Calculated properties

Calculations on MgSeTeZn (space group Cc, #9) with DFT (PBEsol) yield an avg. NN distance at the Mg site (4 neighbors) of 2.677 Å.